Calculated properties

When IrGeP [Pmn21] is calculated with r²SCAN+rVV10, the net magnetic moment is 0.00 μB per atom.
We ran r²SCAN+rVV10 on GeSbI2 [R-3m] and found that its net magnetic moment is 0.00 μB per atom.
We ran DFT-PBEsol on IrAu [P-6m2] and found that its net magnetic moment is 0.17 μB per atom.
When SrCo2BeSi [I4mm] is calculated with DFT-r2SCAN, the net magnetic moment is 0.00 μB per atom.
When LaThPbSb [Cmm2] is calculated with DFT-PBEsol, the net magnetic moment is 0.00 μB per atom.
We ran DFT-PBE on Li2RhF7 [Cccm] and found that its net magnetic moment is 0.20 μB per atom.
We ran r²SCAN+rVV10 on Ca2PdF6 [Cmce] and found that its net magnetic moment is 0.00 μB per atom.
We ran r²SCAN+rVV10 on TiSnF8 [C2] and found that its net magnetic moment is 0.00 μB per atom.